Computed values

Q: What does DFT (r2SCAN) give for AlSc₃O (space group Cmmm)?
A: The σ_abs/V for a small spherical nanoparticle in water at λ = 400–700 nm is 16 μm²/μm³ and the σ_abs/V for a small spherical nanoparticle in water at λ = 700–1350 nm is 5.5 μm²/μm³.

Task: estimate the DFT (r2SCAN) result for SnZnIrSr (space group R3m).
Answer: σ_abs/V for a small spherical nanoparticle in water at λ = 400–700 nm 27 μm²/μm³ and σ_abs/V for a small spherical nanoparticle in water at λ = 700–1350 nm 4.8 μm²/μm³

Task: estimate the DFT (r2SCAN) result for AlZn₃Sr₂ (space group Cm).
Answer: σ_abs/V for a small spherical nanoparticle in water at λ = 400–700 nm 21 μm²/μm³ and σ_abs/V for a small spherical nanoparticle in water at λ = 700–1350 nm 5.1 μm²/μm³

Task: estimate the DFT (r2SCAN) result for ZrSbH (space group P-6m2).
Answer: σ_abs/V for a small spherical nanoparticle in water at λ = 400–700 nm 12 μm²/μm³ and σ_abs/V for a small spherical nanoparticle in water at λ = 700–1350 nm 2.0 μm²/μm³

Q: What does DFT (r2SCAN) give for Ga₂Pt₅Ca (space group Immm)?
A: The σ_abs/V for a small spherical nanoparticle in water at λ = 400–700 nm is 14 μm²/μm³ and the σ_abs/V for a small spherical nanoparticle in water at λ = 700–1350 nm is 5.4 μm²/μm³.

Q: What does DFT (r2SCAN) give for Ti₄C₂SbS (space group P6̄m2)?
A: The σ_abs/V for a small spherical nanoparticle in water at λ = 400–700 nm is 18 μm²/μm³ and the σ_abs/V for a small spherical nanoparticle in water at λ = 700–1350 nm is 5.1 μm²/μm³.

Task: estimate the r2SCAN+rVV10 result for Ag₅GeTe₆ (space group C2/m).
Answer: σ_abs/V for a small spherical nanoparticle in water at λ = 400–700 nm 23 μm²/μm³ and σ_abs/V for a small spherical nanoparticle in water at λ = 700–1350 nm 5.9 μm²/μm³

Task: estimate the DFT (r2SCAN) result for Ti3CoBe8 (space group R3m).
Answer: σ_abs/V for a small spherical nanoparticle in water at λ = 400–700 nm 12 μm²/μm³ and σ_abs/V for a small spherical nanoparticle in water at λ = 700–1350 nm 3.9 μm²/μm³